First-principles data

KTlGeF6 in P312 by r2SCAN with spin–orbit coupling -> energy separation of the spin-split valence bands 3 meV, conduction-electron spin splitting 7 meV, spin-splitting coefficient αCB 0.16 eV Å